With HSE06+D3, we obtain for OCl2 [I41/amd] (at 0.5 GPa) a theoretical minimum vertical band gap of 3.156 eV.
With r²SCAN, we obtain for Ba3NaO6Sb [R-3c, No. 167] (temperature: 300 K) a frequency ω at which the normalized cumulative κ_L of 100 nm grains reaches 50% of 60 cm^-1 and a frequency ω at which the normalized cumulative κ_L of 100 nm grains reaches 90% of 195 cm^-1.